Computed values

LaPd3Bi3 (P63/m) by r2SCAN+rVV10 -> DOS at EF 0.64 per eV per atom
Sr₆Pd₃Zn (P2₁/m) by r2SCAN -> DOS at EF 0.51 per eV per atom
Y₃NbAl₈ (R3m) by r2SCAN -> DOS at EF 0.39 per eV per atom
AgTe2Se3 (I4/mmm) by r2SCAN+rVV10 -> DOS at EF 0.45 per eV per atom
Sc3Pd2Zn7 (R-3m) by r2SCAN -> DOS at EF 0.63 per eV per atom
Ti₄Ni₁₅Sb (P4/mmm) by r2SCAN -> DOS at EF 0.34 per eV per atom
VSnSb (Fmmm) by r2SCAN -> DOS at EF 0.34 per eV per atom
Sc₂CoNi (Amm2) by r2SCAN -> DOS at EF 0.74 per eV per atom